Simulation summary

According to DFT-LDA, SrMgSe₂ (R3m, #160) has a V/N of 24.2 Å^3/atom.
At the r2SCAN meta-GGA level, Mg3IrO6 (R-3) shows a √⟨u²⟩ per Cartesian component for Mg at 0 K of 0.051 angstrom, a √⟨u²⟩ per Cartesian component for Ir at 0 K of 0.026 angstrom and a √⟨u²⟩ per Cartesian component for O at 0 K of 0.054 angstrom.
According to r2SCAN meta-GGA, CaLa₂Ag₃ (P4/mmm, #123) has an unscreened free-carrier plasma energy ħω_p of 4.35 eV, a smallest principal Drude plasma energy ħω_p of 3.67 eV, a lowest-energy plasmon of 10.57 eV, a plasmonic figure of merit −ε′/ε″ at 633 nm of 0.47, a fraction of incident sunlight absorbed by an opaque specimen of 39 % and a luminous transmittance of a 10 nm thick film of 41 %.
According to r2SCAN + spin-orbit coupling, Ca₄SiN₄ (P1̄, #2) has an energy separation of the spin-split valence bands of 0.00 meV, a VB spin-splitting coefficient α of 0.00 eV Å, a spin-splitting energy ΔE (CB) of 0.00 meV and a conduction-band spin-splitting coefficient α of 0.00 eV Å.
According to r2SCAN meta-GGA, PuSi2 (P6/mmm) has an average Bader volume of Pu of 20.4 Å^3 and an average Bader volume of Si of 17.9 Å^3.
At the r2SCAN+rVV10 level, melt-quenched amorphous 80.2SiO₂·15.6B₂O₃·4.2Al₂O₃ (remark: a learned potential made the glass) shows a volumetric mass density of 2.193 g cm⁻³, a Young's modulus of 57.218 GPa, an avg. CN of cations of 3.736, a mean bond distance of 1.575 angstrom and a formation energy relative to the pure elements of -2.873 eV per atom.
At the r2SCAN with HSE06 band edges level, tin at the indium position (SnIn) in ordered In₀.₁₂₅Ga₀.₈₇₅As (F4̄3m, #216) (remark: further charges may be stable) shows a (+1/0) charge transition level below the CBM of 0.00 eV.
At the r2SCAN+rVV10 level, Rb₂Al₂Sb₃ (C2/m, #12) shows a mean atoms-in-molecules (AIM) charge on Rb of 0.74 e, a mean atoms-in-molecules (AIM) charge on Al of 1.57 e and a mean atoms-in-molecules (AIM) charge on Sb of -1.54 e.
At the HSE06 hybrid DFT level, scandium at the hafnium position (ScHf) in HfNbWC₃ (P3m1, #156) (1/4 substitution) (remark: doubtful: it includes the strain energy of another functional's geometry) shows a substitutional energy of -0.35 eV.
According to r2SCAN meta-GGA, SrAg2RhF8 (P2/m) has a density of electronic states at εF of 0.36 per eV per atom.
At the r2SCAN meta-GGA level, Mg₂Au₅Al (Pbam, #55) shows a V/N of 17.0 Å^3/atom.
According to r2SCAN+rVV10, the tetragonal copper aluminum diselenide (103)/tetragonal copper indium diselenide (103) interface has a work of separation of 1.50 J/m2, a closest atomic contact across the interface of 2.40 angstrom and an interface dipole Δ of 0.00 eV.